First-principles data

## Cs2SiCl5Br (I4mm)
DFT (PBEsol) results
cell volume (Z = 2): 537.2 Å³

## Li3AgF6 (R-3)
DFT (r2SCAN) results
unit cell volume (hexagonal axes): 659.4 Å³
number of formula units Z: 6
volume per atom: 10.99 Å³

## Hf2ReB2 (P4/mbm)
DFT (PBEsol) results
unit-cell volume: 127.4 Å³
number of formula units Z: 2

## PtPdAuGa (P4mm)
DFT (PBEsol) results
volume of the unit cell: 60.22 Å³
number of formula units Z: 1

## Pt2AuZn3 (P4/mmm)
PET-OMat-S (machine-learned potential) results
unit cell volume: 91.04 Å³
number of formula units Z: 1

## zinc-blende AlAs (F-43m)
DFT (PBEsol) results
cell volume V: 182.7 Å³
number of formula units Z: 4

## Cu3NbSeS3 (R3m)
DFT (PBE) results
unit-cell volume (hexagonal axes, Z = 3): 522.3 Å³

## Pd2Hg (Pnma)
r2SCAN+rVV10 results
unit cell volume (12 atoms): 196.1 Å³
volume per atom: 16.34 Å³

## Hf4Zr3ScAl12 (P1)
PET-OMat-S (machine-learned potential) results
unit cell volume (20 atoms): 371.4 Å³

## ZrTiNi2Ge4 (P4mm)
HISS results
volume of the unit cell (8 atoms): 120.3 Å³

## LaFeSi (P4/nmm)
DFT (PBEsol) results
volume of the unit cell (6 atoms): 115.0 Å³

## SrMg2InGe (I4mm)
DFT (PBEsol) results
cell volume: 750.9 Å³
number of formula units Z: 6

## corundum-type Ti2O3
DFT (LDA) results
conventional cell volume (hexagonal axes, Z = 6): 297.0 Å³

## Al3GaSb2As2 (Fmm2)
RPBE results
cell volume V (32 atoms): 878.6 Å³

## cubic CsGeI3
TPSS results
conventional cell volume (Z = 1): 210.0 Å³

## Ni3Au3Sn2 (R-3m)
DFT (PBEsol) results
unit-cell volume (hexagonal axes): 380.1 Å³
number of formula units Z: 3
volume per atom: 15.84 Å³

## YZnAsS (R-3m)
rVV10 results
volume of the unit cell (hexagonal axes): 543.8 Å³
number of formula units Z: 6

## HfSi (Cmcm)
DFT (r2SCAN) results
unit cell volume: 134.9 Å³
number of formula units Z: 4

## Re2RuC (P-6m2)
DFT (r2SCAN) results
volume of the unit cell: 48.28 Å³
number of atoms in the cell: 4

## PdCuSbSeS (Cmc21)
SevenNet-0 (machine-learned potential) results
conventional cell volume (Z = 4): 412.2 Å³

## Hf3ZrO8 (Pmm2)
MACE-MPA-0 (machine-learned potential) results
cell volume V: 136.8 Å³
number of formula units Z: 1

## PdInSn (Ima2)
DFT (PBEsol) results
unit cell volume (Z = 4): 241.0 Å³

## AlNiCu4 (P4/mmm)
HSEsol+SOC results
cell volume: 69.84 Å³
number of formula units Z: 1

## HfTi2Nb2 (P21/m)
DFT (r2SCAN) results
unit-cell volume: 185.7 Å³
number of atoms in the cell: 10

## InAl2NSb2 (Cm)
r2SCAN+SOC results
cell volume V: 279.3 Å³
number of formula units Z: 2

## LaNi2Au3Sb4 (R-3m)
r2SCAN+rVV10 results
cell volume (hexagonal axes): 636.6 Å³
number of atoms in the cell: 30
volume per atom: 21.22 Å³

## RbURuO6 (Imma)
DFT (r2SCAN) results
cell volume V (Z = 4): 594.4 Å³
volume per atom: 16.51 Å³

## WNi2 (Immm)
vdW-DF-cx results
unit cell volume (6 atoms): 72.76 Å³

## Cu5Ge (R32)
SevenNet-0 (machine-learned potential) results
volume of the unit cell (hexagonal axes): 223.5 Å³
number of formula units Z: 3

## Ta2CoAl3 (P63/mmc)
MACE-MPA-0 (machine-learned potential) results
unit cell volume: 176.9 Å³
number of atoms in the cell: 12

## ThSi2-type YSi2 (I41/amd)
rev-vdW-DF2 results
unit cell volume (Z = 4): 230.4 Å³
volume per atom: 19.20 Å³

## Pd3Tl2Sb (Cmcm)
DFT (r2SCAN) results
conventional cell volume (Z = 4): 489.4 Å³